Computed values

Task: estimate the r²SCAN result for tetragonal Ni4YP2 in P42/mnm, tetragonal.
Answer: energy above hull 9 meV/atom, cohesive energy 5.07 eV/atom, states at Fermi level 0.72 per eV per atom, unenhanced Sommerfeld coefficient 11.90 mJ/(mol K²) and density 7.19 g/cm³

Q: What does r²SCAN give for tetragonal Pd5La2Ge2 in P4/mmm, tetragonal?
A: The energy above hull is 27 meV/atom, the cohesive energy is 4.86 eV/atom, the states at Fermi level is 0.46 per eV per atom, the unenhanced Sommerfeld coefficient is 9.72 mJ/(mol K²) and the density is 9.21 g/cm³.

Q: What does r²SCAN give for Ti2Pt2Zn in P4/mbm?
A: The energy above hull is 91 meV/atom, the cohesive energy is 5.22 eV/atom, the states at Fermi level is 0.41 per eV per atom, the unenhanced Sommerfeld coefficient is 4.90 mJ/(mol K²), the density is 11.31 g/cm³ and the formation energy with spin-orbit coupling is -0.776 eV/atom.

Q: What does r²SCAN give for tetragonal Zn2PdTi3 in P4mm, tetragonal?
A: The energy above hull is 24 meV/atom, the cohesive energy is 3.87 eV/atom, the states at Fermi level is 0.52 per eV per atom, the unenhanced Sommerfeld coefficient is 7.32 mJ/(mol K²) and the density is 6.83 g/cm³.

Q: What does r²SCAN give for monoclinic Pt2IrLa3 in C2/m, monoclinic?
A: The energy above hull is 11 meV/atom, the cohesive energy is 6.16 eV/atom, the states at Fermi level is 0.55 per eV per atom, the unenhanced Sommerfeld coefficient is 7.80 mJ/(mol K²), the density is 10.58 g/cm³ and the formation energy with spin-orbit coupling is -1.073 eV/atom.

Q: What does r²SCAN give for Y2MnIr3 in P63/mmc?
A: The energy above hull is 18 meV/atom, the cohesive energy is 6.28 eV/atom, the states at Fermi level is 0.65 per eV per atom, the unenhanced Sommerfeld coefficient is 9.12 mJ/(mol K²), the density is 12.59 g/cm³ and the formation energy with spin-orbit coupling is -0.811 eV/atom.

Q: What does r2SCAN+rVV10 give for monoclinic Sn4Ag3Se8 in C2/m, monoclinic?
A: The energy above hull is 39 meV/atom, the cohesive energy is 3.33 eV/atom, the states at Fermi level is 0.33 per eV per atom, the unenhanced Sommerfeld coefficient is 11.9 mJ/(mol K²), the density is 6.61 g/cm³ and the formation energy with spin-orbit coupling is -0.329 eV/atom.

Task: estimate the r2SCAN+rVV10 result for HfVSe4 in C2/m.
Answer: energy above hull 54 meV/atom, cohesive energy 4.89 eV/atom, states at Fermi level 0.25 per eV per atom, unenhanced Sommerfeld coefficient 3.60 mJ/(mol K²), density 6.59 g/cm³ and formation energy with spin-orbit coupling -1.151 eV/atom

Task: estimate the r²SCAN result for orthorhombic Co2MgLa5 in Immm, orthorhombic.
Answer: energy above hull 115 meV/atom, cohesive energy 3.81 eV/atom, states at Fermi level 0.90 per eV per atom, unenhanced Sommerfeld coefficient 16.88 mJ/(mol K²) and density 5.97 g/cm³

Task: estimate the r²SCAN result for rhombohedral Ga3Zn3Nb in R-3m, rhombohedral.
Answer: energy above hull 0.0 meV/atom, cohesive energy 2.97 eV/atom, states at Fermi level 0.20 per eV per atom, unenhanced Sommerfeld coefficient 3.29 mJ/(mol K²) and density 7.07 g/cm³

Task: estimate the r²SCAN result for HfZrFe2 in P4/mmm.
Answer: energy above hull 116 meV/atom, cohesive energy 5.42 eV/atom, states at Fermi level 0.37 per eV per atom, unenhanced Sommerfeld coefficient 3.44 mJ/(mol K²), density 10.04 g/cm³ and formation energy with spin-orbit coupling -0.083 eV/atom

Task: estimate the r²SCAN result for orthorhombic Ag2IrSc3 in Cmmm, orthorhombic.
Answer: energy above hull 9 meV/atom, cohesive energy 4.72 eV/atom, states at Fermi level 0.59 per eV per atom, unenhanced Sommerfeld coefficient 8.40 mJ/(mol K²), density 8.02 g/cm³ and formation energy with spin-orbit coupling -0.564 eV/atom